Simulation summary

N12 run on CaLaCo₂Si₄ (space group Amm2) finished: near-Fermi-level density of states (DOS, window half-width ≈ 0.2 eV) = 0.622 states/eV per atom
r²SCAN+SOC run on AgCu₃Al₄ (space group Cmmm) finished: near-Fermi-level density of states (DOS, window half-width ≈ 0.2 eV) = 0.234 states/eV per atom
optB88-vdW run on HfGa₂ (space group Cmcm) (remark: doubtful) finished: near-Fermi-level density of states (DOS, window half-width ≈ 0.2 eV) = 0.529 states/eV per atom
r²SCAN+rVV10 run on FeNi2Te4 (space group C2/m) finished: near-Fermi-level density of states (DOS, window half-width ≈ 0.2 eV) = 0.704 states/eV per atom
optPBE-vdW run on Ru₂CoAl₄ (space group R3̄m) finished: near-Fermi-level density of states (DOS, window half-width ≈ 0.2 eV) = 0.534 states/eV per atom
hybrid DFT (HSE06) run on YSc₂ (space group R3̄m) finished: near-Fermi-level density of states (DOS, window half-width ≈ 0.2 eV) = 1.508 states/eV per atom, average band velocity magnitude at EF = 2.321 10⁵ m/s
mBEEF run on Pt₂NiAl₃ (space group R3m), +0.5% biaxial strain parallel to (112̄0) finished: near-Fermi-level density of states (DOS, window half-width ≈ 0.2 eV) = 0.456 states/eV per atom
DFT (r2SCAN) run on Hf₂TaC₂ (space group R3̄m), constrained to the Hf₂ZrC₂ lattice finished: near-Fermi-level density of states (DOS, window half-width ≈ 0.2 eV) = 0.650 states/eV per atom, orientationally averaged unscreened plasma frequency = 3.713 eV, unscreened plasma energy in the basal plane = 3.725 eV, ħω_p,c = 3.689 eV, product of resistivity and electron mean free path, averaged over directions = 12.83 10⁻¹⁶ Ω m², ρ0λ within the basal plane = 11.86 10⁻¹⁶ Ω m²
DFT (LDA) run on BaCoBi₂ (space group Cmcm) finished: near-Fermi-level density of states (DOS, window half-width ≈ 0.2 eV) = 0.735 states/eV per atom, spin polarization P close to the Fermi level = -7.56 %, highest spin moment of any atom = 0.205 μB
MS-B86bl run on TaPd₈ (space group I4/mmm) finished: near-Fermi-level density of states (DOS, window half-width ≈ 0.2 eV) = 0.799 states/eV per atom
HSE12s run on NiAs-type NbS, P = 5 GPa finished: near-Fermi-level density of states (DOS, window half-width ≈ 0.2 eV) = 0.524 states/eV per atom, average band velocity magnitude at EF = 6.799 10⁵ m/s
DFT (PBEsol) run on Hf₂CuNi (space group Amm2), constrained to the Hf₂PtNi lattice finished: near-Fermi-level density of states (DOS, window half-width ≈ 0.2 eV) = 1.044 states/eV per atom, average band velocity magnitude at EF = 2.196 10⁵ m/s, orientationally averaged unscreened plasma frequency = 2.724 eV, product of resistivity and electron mean free path, averaged over directions = 17.24 10⁻¹⁶ Ω m²